Simulation summary

HSEsol predicts that Mg2CdZn2Se5 in Imm2 has a net spin moment of 0.00 μB/atom.
r²SCAN gives Ca2Ni3IrAs4 in P-4m2 a net spin moment of 0.08 μB/atom.
r²SCAN+rVV10 predicts that ZnInTe in P3m1 has a net spin moment of 0.00 μB/atom.
r²SCAN gives WUB4 in No. 65 a net spin moment of 0.00 μB/atom.
r²SCAN+rVV10 gives Y10Os2Br15 in P-1 a net spin moment of 0.04 μB/atom.
r²SCAN+U predicts that CrLi3O4 in No. 31 has a net spin moment of 0.12 μB/atom.
r²SCAN predicts that In13CuTl12Se26 in No. 146 has a net spin moment of 0.00 μB/atom.
r²SCAN gives GaZn2NdGe in No. 107 (remark: 4f moments left out) a net spin moment of 0.00 μB/atom.